First-principles data

r²SCAN run on Ga2Be12Ni3Nb2 [R-3m, no. 166] finished: magnetic moment per formula unit = 0.00 μB
r²SCAN run on TaHfSi [Fmmm, no. 69] finished: total magnetic moment = 0.00 μB/formula unit
r2SCAN+U run on manganese(II) carbonate [P2/c, no. 13] finished: net moment per formula unit = 0.00 μB
r²SCAN run on thallium indium disulfide [R-3m, no. 166] finished: total magnetic moment = 0.00 μB/formula unit
HSE06 run on TiCr2CN2 [P3m1] (remark: another spin order may be lower) finished: magnetic moment = 2.01 μB/formula unit
r²SCAN run on Al2Os2Fe [I4/mmm, no. 139] finished: net magnetic moment = 0.00 μB/formula unit
r²SCAN run on MgCr2Cl6 [C2/m] (remark: another spin order may be lower) finished: magnetic moment = 8.00 μB per formula unit
r2SCAN+rVV10 run on Ta4GaKTe4 [Immm, no. 71] finished: total spin moment = 0.00 μB per formula unit
r²SCAN run on Al2Re [I4/mmm, no. 139] finished: net magnetic moment = 0.84 μB per formula unit
r²SCAN run on Nb4ZrBa2O9 [P4/mmm, no. 123] finished: magnetic moment = 0.00 μB per formula unit
r²SCAN run on Bi2Na5H [C2/m, no. 12] finished: total magnetic moment = 0.00 μB per formula unit
r²SCAN run on In2AuPd [Fm-3m, no. 225] finished: total spin moment = 0.00 μB/formula unit
PBE run on CoCrSr2O6 [P4/mmm, no. 123] (remark: another spin order may be lower) finished: net moment = 3.69 μB/formula unit
SCAN+rVV10 run on NiMn [R-3m] (remark: another spin order may be lower) finished: magnetic moment = 3.96 μB/formula unit
PBEsol+SOC run on molybdenum diphosphide [Pa-3, no. 205] (remark: another spin order may be lower) finished: magnetic moment = 2.01 μB per formula unit
r²SCAN run on Zn3RuY2 [R-3m, no. 166] finished: total magnetic moment = 0.00 μB per formula unit